Simulation summary

| Crystal | Symmetry | Case | Method | Result |
|---|---|---|---|---|
| Ca2InO3F | P4/nmm | - | hybrid DFT (HSE06) | computed band gap 3.62 eV |
| (001) tetragonal AlFeGe surface | P4/nmm | film thickness 10.9 Å | PBEsol+DMFT | largest lasting moment of a d shell in the paramagnet 0.190 μB; largest instantaneous moment of a d shell 1.641 μB; mass enhancement of the quasiparticles 1.226 |
| orthorhombic SnY2Sb | Cmcm | - | r2SCAN+rVV10 | band centre from the Fermi level (filled shells, Sb 5s) -9.27 eV; electrons per atom (filled shells, Sb 5p) 3.9; band centre from the Fermi level (filled shells, Sb 5p) -2.41 eV |
| tetragonal Ga2Co3 | P4/mmm | - | DFT (r2SCAN) | formation energy -0.13 eV/atom |